Simulation summary

| compound | symmetry | functional | remark | direct absorption onset at α = 1 μm⁻¹ [eV] | calculated absorption threshold measured from the band-gap energy [eV] | direct absorption onset at α = 10 μm⁻¹ [eV] | α at 589 nm (direct transitions only) [per μm] | photovoltaic efficiency limit of a 0.5 μm film from direct optical transitions [%] |
|---|---|---|---|---|---|---|---|---|
| BaO₄TlV | Pnma, No. 62 | r²SCAN shifted to the HSE06 gap | - | 4.93 | 0.24 | 5.06 | 0.00 | 0.0 |
| O₆Pm₂PrRb₃ | C2/m, No. 12 | r²SCAN shifted to the HSE06 gap | 4f levels left out | 4.92 | 0.08 | 5.31 | 0.00 | 0.0 |
| BrHINa | Cm, No. 8 | r²SCAN+rVV10 shifted to the HSE06 gap | - | 4.81 | 0.08 | 5.07 | 0.00 | 0.0 |
| C₁₅H₁₃BrN₂O | P2₁, No. 4 | r²SCAN+rVV10 shifted to the HSE06 gap | - | 4.29 | 0.09 | 4.29 | 0.00 | 0.0 |
| Br₃GaNa | P2₁/m, No. 11 | r²SCAN+rVV10 shifted to the HSE06 gap | - | 4.21 | 0.01 | 4.40 | 0.00 | 0.0 |
| Sn2O3 | R-3 | r²SCAN+rVV10 shifted to the HSE06 gap | - | 3.54 | 0.32 | 3.85 | 0.00 | 1.0 |
| C₁₂H₂₀N₁₀O₆Zn | P1̄, No. 2 | r²SCAN+rVV10 shifted to the HSE06 gap | - | 4.65 | 0.03 | 4.96 | 0.00 | 0.0 |
| Na₇O₆Pa | R3, No. 146 | r²SCAN shifted to the HSE06 gap | - | 4.96 | 0.58 | 5.60 | 0.00 | 0.0 |